IrCuZn2 [P4/mmm] / r2SCAN / 400–700 nm absorption cross section per volume of a sphere in water in the small-particle limit 17 μm²/μm³ / 700–1350 nm absorption cross section per volume of a sphere in water in the small-particle limit 6.5 μm²/μm³
Ca$_2$Ag$_2$Al$_3$ [C2/m] / r2SCAN / 400–700 nm absorption cross section per volume of a sphere in water in the small-particle limit 19 μm²/μm³ / 700–1350 nm absorption cross section per volume of a sphere in water in the small-particle limit 5.6 μm²/μm³
CaInGa [P6$_3$mc] / r2SCAN / 400–700 nm absorption cross section per volume of a sphere in water in the small-particle limit 9.3 μm²/μm³ / 700–1350 nm absorption cross section per volume of a sphere in water in the small-particle limit 1.4 μm²/μm³
Sr$_3$Ca$_4$Sn$_3$N$_2$ [Cmmm] / r2SCAN / 400–700 nm absorption cross section per volume of a sphere in water in the small-particle limit 12 μm²/μm³ / 700–1350 nm absorption cross section per volume of a sphere in water in the small-particle limit 3.3 μm²/μm³
Ce$_5$Fe$_2$B$_6$ [R-3m] / r2SCAN / 400–700 nm absorption cross section per volume of a sphere in water in the small-particle limit 12 μm²/μm³ / 700–1350 nm absorption cross section per volume of a sphere in water in the small-particle limit 4.6 μm²/μm³
Ca$_2$NiB$_{10}$ [Pbam] / r2SCAN / 400–700 nm absorption cross section per volume of a sphere in water in the small-particle limit 15 μm²/μm³ / 700–1350 nm absorption cross section per volume of a sphere in water in the small-particle limit 2.6 μm²/μm³
YZrIr [P-62m] / r2SCAN / 400–700 nm absorption cross section per volume of a sphere in water in the small-particle limit 14 μm²/μm³ / 700–1350 nm absorption cross section per volume of a sphere in water in the small-particle limit 6.4 μm²/μm³
Sc$_6$SnBi$_2$Te$_3$ [C2/m] / r2SCAN+rVV10 / 400–700 nm absorption cross section per volume of a sphere in water in the small-particle limit 14 μm²/μm³ / 700–1350 nm absorption cross section per volume of a sphere in water in the small-particle limit 6.8 μm²/μm³